{"compound": "interface between crystalline Zr3TiN4 and a-HfO2, with 2 O/nm² at the interface", "method": "r²SCAN with HSE06 band edges", "remark": "a learned potential made the glass; doubtful", "p-type Schottky barrier [eV]": 3.96}
{"compound": "Fm-3m Au(100) on C2/m BiS2(10-1)", "method": "r²SCAN+rVV10 with HSE06 band edges", "remark": "this method failed a lab check: a barrier's change between two metals on one substrate", "p-type Schottky barrier [eV]": 0.725}